Computed values

* S3 Sb2 (P21/c), CB electrons: HSE06 + SOC maximum power factor divided by relaxation time at 300 K 4.2 ×10¹⁰ W/(m K² s), maximum power factor divided by relaxation time at 600 K 14 ×10¹⁰ W/(m K² s), maximum power factor divided by relaxation time at 900 K 26 ×10¹⁰ W/(m K² s)
* B6 Cl1 K3 O10 (R3m): r2SCAN meta-GGA root-mean-square displacement of K along one axis at 0 K 0.062 Å, root-mean-square displacement of B along one axis at 0 K 0.052 Å, root-mean-square displacement of O along one axis at 0 K 0.057 Å, root-mean-square displacement of Cl along one axis at 0 K 0.072 Å
* Al4 Cu2 Ti1 (R3m), (11-20) face, 4.2 Å thick: rev-vdW-DF2 work function φ 4.18 eV
* Bi1 Cs3 O3 (P213): r2SCAN and r2SCAN+rVV10 highest polar LO phonon frequency 607 cm⁻¹
* Ti2Mo3Al5 (Cmmm): r2SCAN meta-GGA mass density 5.63 g/cm^3, energy above the convex hull of competing phases 93 meV/atom, cohesive energy E_c 4.71 eV atom⁻¹, DOS at E_F 0.69 per eV per atom
* In1 Sb1 Se1 (Cm), 2D sheet, 1L nanosheet: HSE06+BSE binding energy of the lowest zero-momentum exciton 0.623 eV, photon energy of the first optically allowed exciton resonance 1.813 eV
* MnPt (P4/mmm): PBEsol+DMFT at 600 K with a fixed double counting smaller of the magnetic-ion shares of the valence and conduction band edge states in DMFT, taken as 0 when no gap exists or a wide band sets it 0.00 %, average long-lived magnetic moment of the Mn atoms from DMFT 3.93 μB
* alpha-PbO (P4/nmm): HSE06 + SOC Seebeck coefficient along a at zero doping and T = 900 K -773 uV/K, undoped thermopower at 900 K with ∇T along c -342 uV/K